DFT results

crystal & symmetry & system & theory & cubic forces at classical thermal displacements percent of harmonic & four phonon percent of heat carrying phonons scattering & tunnelling percent of conductivity \\
\hline
Ca$_{3}$Ge$_{4}$Pd$_{4}$ & Immm, No. 71 & 300 K & r2SCAN & 25 & 10 & 8 \\
rhombohedral La2NiMnO6 & R-3 & at 300 K & r2SCAN+U & 14 & 18 & 15 \\
ScO2 & C2/m & at 300 K & r2SCAN & 16 & 4 & 1 \\
GeRuS & Pmn21 & at 300 K & r2SCAN & 12 & 3 & 0.00 \\
Al$_{4}$W & Cm, No. 8 & 600 K & r2SCAN & 20 & 7 & 17 \\
manganese monoboride (MnB) & Cmcm, No. 63 & 600 K & r2SCAN & 18 & 6 & 0.00 \\
baddeleyite-type TiO2 & P21/c & at 300 K & r2SCAN & 12 & 4 & 7 \\
BaMnO$_{6}$Te & P312, No. 149 & 600 K & r2SCAN+U & 19 & 10 & 7 \\